Within r2SCAN meta-GGA, Bi6PbS4 in R-3m, #166 is found to have an average C_abs/V of a small sphere in water (λ = 400–700 nm) of 6.2 μm² per μm³.